Calculated properties

Formula  Symmetry  Case  Theory  Electronic specific heat coefficient C_el/T [mJ/(mol K²)]
VTiNbS6  Cm  -  PBEsol+DMFT  23.886
ZrCo2In  No. 225  -  PBEsol+DMFT  30.008
CsCl-type ruthenium monosilicide (RuSi)  -  -  PBEsol+DMFT  0.514
Nb2SSeTe2  No. 156  -  PBEsol+DMFT  21.690
Rh5Ni4  No. 139  (001) face, 7.3 Å film  PBEsol+DMFT  85.410
TiMoSi2  No. 25  -  PBEsol+DMFT  4.636
Ru2Ge  No. 194  -  PBEsol+DMFT  17.697
InRuO3  No. 62  on the lattice of YRuO3  PBEsol+DMFT  51.45
TiCo2Ge  Fm-3m  (110) surface, 8.2 Å film  PBEsol+DMFT  13.432
Sc2IrCo  No. 141  -  PBEsol+DMFT  5.084
Zr2Ti2BiSb  No. 107  -  PBEsol+DMFT  11.280
AgCuO2  No. 14  +5.4% shear strain between [100] and [010]  PBEsol+DMFT  3.840